Simulation summary

DFT-PBEsol predicts that Mg2BiSb3O12 (Cmm2) has a cell volume V (Z = 2) of 420.7 Å³.
r2SCAN+rVV10 gives Ca5Sb3 (P63/mcm) a cell volume V of 488.0 Å³ and a number of atoms in the cell of 16.
DFT (r2SCAN) gives Ti₂MnRh (P4/mmm, tetragonal) a cell volume V of 55.04 Å³ and a number of formula units Z of 1.
DFT-PBEsol gives MoCrC₂Se₂ (P2/m, monoclinic) a cell volume V of 85.47 Å³ and a number of formula units Z of 1.